Simulation summary

Formula; Symmetry; Method; Remark; Result
WMo; P4/mmm; PET-OMAD-S (machine-learned potential); -; "cell volume V 93.13 Å³; number of formula units Z 3"
Au2Cu3; C2/m; PET-OMAD-S (machine-learned potential); -; "cell volume V 137.2 Å³; number of atoms in the cell 10"
Au8In; I4/mmm; LDA; -; cell volume V (18 atoms) 308.7 Å³
HfCoPt2; I4/mmm; PBEsol; -; cell volume V (8 atoms) 119.4 Å³
full-Heusler NbFe2Al; Fm-3m; PBE; -; "cell volume V (16 atoms) 207.4 Å³; volume per atom 12.96 Å³"
MnOF; P41212; PET-OMat-S (machine-learned potential); not the ground state; "cell volume V 135.0 Å³; number of atoms in the cell 12"
Cd4S2SeTe; I-4; Stillinger-Weber (force field); -; "cell volume V 442.3 Å³; number of atoms in the cell 16"
YNiSn; Pnma; r2SCAN; -; "cell volume V 243.0 Å³; number of atoms in the cell 12"
Sr2SeI2; R-3m; r²SCAN+D3(BJ); -; cell volume V (hexagonal axes, 15 atoms) 580.6 Å³
Ni2CuSn; I4/mmm; r2SCAN; -; "cell volume V 103.4 Å³; number of atoms in the cell 8"
YInCu2O4; P2/m; r2SCAN; -; "cell volume V 116.7 Å³; number of formula units Z 1"
Rh3Se2; C2/c; r2SCAN; -; cell volume V (20 atoms) 322.0 Å³
Hg3PbSe4; P-43m; r²SCAN+rVV10+SOC; -; cell volume V (8 atoms) 248.8 Å³
SrRuOsO6; P312; r2SCAN; -; cell volume V (9 atoms) 124.8 Å³
AgTl2GaF6; P-3m1; PET-MAD-S 1.6 (machine-learned potential); -; "cell volume V 181.9 Å³; number of atoms in the cell 10"
MgCuPI; R3m; PBE+D3(BJ); -; "cell volume V (hexagonal axes) 265.7 Å³; number of atoms in the cell 12"
HgMg2S2Se; R3m; r2SCAN; -; cell volume V (hexagonal axes, 18 atoms) 447.9 Å³
La4Hf3TiO14; R-3m; r2SCAN; -; "cell volume V (hexagonal axes) 910.2 Å³; number of atoms in the cell 66; volume per atom 13.79 Å³"
ZrTi5Ga2O2; Amm2; PBEsol; -; "cell volume V 274.5 Å³; number of atoms in the cell 20"
MgRh2In; Fm-3m; PBEsol+D3(BJ)-ATM; -; "cell volume V (16 atoms) 239.8 Å³; volume per atom 14.99 Å³"
Ti3STe5; P3m1; BEEF-vdW; -; cell volume V (Z = 1) 247.7 Å³
Tm2Ni3Si5; Ibam; PBE; -; cell volume V (40 atoms) 590.8 Å³
Hf5Se4; I4/m; HISS; -; cell volume V (18 atoms) 379.0 Å³
Ra2Mg2SbPH2; Pm; SOGGA; -; "cell volume V 188.7 Å³; number of formula units Z 1; volume per atom 23.59 Å³"